Computed values

NiSn2 in Pnma, #62 / GGA-PBEsol / conventional cell volume 235.1 Å³ / number of formula units Z 4 / volume per atom 19.59 Å³
Al2SnO5 in P-3m1 / r2SCAN+rVV10 / unit cell volume 97.28 Å³ / number of atoms in the cell 8
SnGe in Pmma / SevenNet-l3i5 (machine-learned potential) / unit cell volume 117.0 Å³ / number of formula units Z 2 / volume per atom 29.24 Å³
ScRh4Al3 in Pmmm / r²SCAN / volume of the conventional unit cell (Z = 1) 112.1 Å³
SnSi5C6 in C222 / r²SCAN / unit-cell volume (24 atoms) 267.4 Å³ / volume per atom 11.14 Å³
Cd4(OH)S3Cl in P21/m / r2SCAN+rVV10 / cell volume 429.0 Å³ / number of atoms in the cell 20
Ca2Ta2O7 in Fd-3m / r²SCAN / cell volume 1135 Å³ / number of atoms in the cell 88
Ga4Al2N3P3 in P3m1, #156 / CHGNet 0.3.0 (machine-learned potential) / unit cell volume (Z = 1) 186.7 Å³
strontium hexafluorosilicate (SrSiF6) in R-3, #148 / r²SCAN / unit-cell volume (hexagonal axes) 328.8 Å³ / number of atoms in the cell 24 / volume per atom 13.70 Å³
SnGeSe2 in Pmc21 / rev-vdW-DF2 / unit cell volume 203.2 Å³ / number of atoms in the cell 8
K3ReH6 in Fm-3m, #225 / r2SCAN+rVV10 / volume of the conventional unit cell (40 atoms) 609.2 Å³ / volume per atom 15.23 Å³
HgCd2S2Se in P3m1, #156 / GGA-PBEsol / volume of the conventional unit cell (Z = 1) 156.2 Å³
dimanganese phosphide (Mn2P) in P4/nmm, #129 / r²SCAN (remark: not the ground state; doubtful) / cell volume V (Z = 2) 74.09 Å³ / volume per atom 12.35 Å³
C2Cl4N3As in Cmcm, #63 / LDA / volume of the conventional unit cell (Z = 4) 731.7 Å³
cubic sodium sulfide / MS2 / cell volume V 272.3 Å³ / number of formula units Z 4 / volume per atom 22.69 Å³
Y2Sc2InN5 in Imm2, #44 / GGA-PBEsol / cell volume (Z = 2) 254.8 Å³
δ-TaN in Fm-3m / SCAN / unit cell volume (8 atoms) 83.92 Å³
scandium digermanide (ScGe2) in Cmcm, #63 / PET-MAD-S 1.6 (machine-learned potential) / volume of the conventional unit cell 221.0 Å³ / number of atoms in the cell 12
La3LuO6 in P21/c, #14 / r²SCAN / volume of the conventional unit cell (20 atoms) 319.0 Å³
Tl2Pb2InBr7 in Imm2, #44 / r2SCAN+rVV10 / unit cell volume (24 atoms) 908.2 Å³
α-zirconium nitride iodide in Pmmn, #59 / vdW-DF-cx / volume of the unit cell 143.8 Å³ / number of formula units Z 2
NdNiSn in Pnma / r²SCAN / unit-cell volume 260.2 Å³ / number of formula units Z 4
KBa2SnS4Cl in I4/mcm, #140 / r2SCAN+rVV10 / volume of the unit cell 1039 Å³ / number of formula units Z 4
RbPbTlBr6 in P312, #149 / LDA / unit cell volume 325.5 Å³ / number of formula units Z 1 / volume per atom 36.17 Å³
ScZrTaV in Pmm2 / GGA-PBEsol / conventional cell volume (Z = 1) 73.92 Å³
VNb in P4/nmm, #129 / revTPSS / unit cell volume 61.52 Å³ / number of atoms in the cell 4 / volume per atom 15.38 Å³
CaSb in R3m, #160 / PET-OMAD-S (machine-learned potential) / volume of the unit cell (hexagonal axes, Z = 6) 381.1 Å³ / volume per atom 31.76 Å³
Ba2RhAg2 in C2/m, #12 / r²SCAN / volume of the conventional unit cell (20 atoms) 585.2 Å³
FeCoPtNi in Pmmm, #47 / LDA / unit-cell volume 46.23 Å³ / number of atoms in the cell 4
Cs3NaMoWO8 in P3m1, #156 / r²SCAN / unit cell volume 287.9 Å³ / number of formula units Z 1
NaBaZnAlSe4 in P4/nbm / r2SCAN+rVV10 / volume of the unit cell (Z = 2) 385.8 Å³
Ti3W3Al2C4 in P3m1, #156 / r²SCAN / cell volume V 146.1 Å³ / number of formula units Z 1